crystal  space group  system  functional  remark  result
SiGe8C  No. 160  -  LDA  doubtful: the k-mesh, or the interpolation on it, may be too coarse  density of states within about 0.2 eV of the Fermi level 0.067 states/eV per atom
ZrNi2Si3  No. 12  Zn-for-Si substitution (5-fold site), 1 out of 24  LDA  doubtful: it includes the strain energy of another functional's geometry  substitution energy 2.09 eV
Mn2AlSi  No. 123  -  PBEsol+DMFT  -  largest lasting moment of a d shell in the paramagnet 1.064 μB; largest instantaneous moment of a d shell 2.125 μB
LaHO  No. 129  n-type carriers  r2SCAN + spin-orbit coupling  -  Seebeck coefficient at 900 K (doping 1e+18 per cm³) -613 μV/K; Seebeck coefficient at 900 K (doping 1e+19 per cm³) -416 μV/K; Seebeck coefficient at 900 K (doping 1e+20 per cm³) -232 μV/K; Seebeck coefficient at 900 K (doping 1e+21 per cm³) -112 μV/K
Am3NbO7  P-1  -  r²SCAN  -  net spin moment (with spin-orbit coupling) 17.52 μB per formula unit
Ag2F(01-11)/cubic CdSe(110) interface  -  -  r2SCAN+rVV10  -  shortest distance across 2.23 Å; interface dipole 0.129 eV
PbPaUS6  No. 163  -  r2SCAN+rVV10  -  hole mass (in the ab plane) 0.48 m_e; hole mass (along c) 0.37 m_e
Ba2ZnGe2O7  No. 113  -  r²SCAN  signs depend on the cell's orientation  second-harmonic coefficient (d14) -0.08 pm/V
Mn3SnO8  No. 3  -  r2SCAN+U  -  nearest neighbours (Mn–O) 1.86 Å; nearest neighbours (Sn–O) 2.02 Å
TaCo2As3  No. 31  -  r2SCAN+rVV10  the magnetic order is undecided  net moment 0.09 μB per atom
Zr3O(0001)/LaRu2(111) interface  -  -  r2SCAN+rVV10  -  work of separation 2.96 J/m²; shortest distance across 2.50 Å; contact potential 1.65 eV
MgTi3Ir4  R-3m  -  r²SCAN  -  plasma frequency 3.33 eV; rms Fermi velocity 2.95 ×10⁵ m/s; resistivity times mean free path 14.4 ×10⁻¹⁶ Ω m²; lowest plasma frequency 3.25 eV; highest plasma frequency 3.36 eV; resistivity times mean free path along best axis 14.1 ×10⁻¹⁶ Ω m²
ZrMoSi  No. 62  neutral Mo vacancy, under molybdenum-rich conditions  r²SCAN  -  unrelaxed formation energy 2.68 eV; change of net moment 0.0 μB
Pm-3m YMg(100) on Ia-3d Y3Al5O12(100)  -  -  r2SCAN+rVV10  this method failed a lab check: work of separation  work of separation 2.02 J/m²
CaLaMg4Ir2  No. 38  -  r²SCAN  -  states at the Fermi level per eV per atom of its element (Ca 3d) 0.35; states at the Fermi level per eV per atom of its element (La 5d) 0.98; states at the Fermi level per eV per atom of its element (La 4f) 0.094; states at the Fermi level per eV per atom of its element (Ir 5d) 0.38
C9H9BrCuN5  P-1  -  r2SCAN+rVV10  -  electron mass (at 15° from [1−10]) 1.9 m_e; electron mass (at 18° from [110]) 3.3 m_e; electron mass (at 9° from the normal to the ab plane) 10 m_e
Sc4Ta2Ga3C3  C2/c  -  r²SCAN  -  calculated band gap with spin-orbit coupling 0.00 eV
InGeWO6  P42nm  -  r2SCAN+U and HSE06  signs depend on the cell's orientation  piezoelectric strain coefficient (d15) 4.4 pC/N; piezoelectric strain coefficient (d31) 0.5 pC/N; piezoelectric strain coefficient (d33) -1.3 pC/N
MoCrC  P21/c  -  r²SCAN  -  mean Bader charge (Mo) 0.77 e; mean Bader charge (Cr) 0.88 e; mean Bader charge (C) -1.65 e
ZrAu  P4/mmm  -  r²SCAN  -  sizes of spin moments (with spin-orbit coupling, Zr) 0.44 μB
Rh3IrAl4  P4/mmm  -  MS2  -  energy of formation -1.09 eV per atom
MgBe2Zn2Se5  No. 160  -  PBEsol  -  mean electron mass 0.16 electron masses
Ni5Al3  No. 65  (100)-plane biaxial strain: -1%  HSE06  -  lowest optical phonon at the zone centre (negative if imaginary) 129.3 cm⁻¹
C6H10N8O12Sr  C2/c  -  r2SCAN+rVV10  -  elastic constant (C11) 74.9 GPa; elastic constant (C12) 18.1 GPa; elastic constant (C13) 31.8 GPa; elastic constant (C22) 33.6 GPa; elastic constant (C23) 12.6 GPa; elastic constant (C33) 64.9 GPa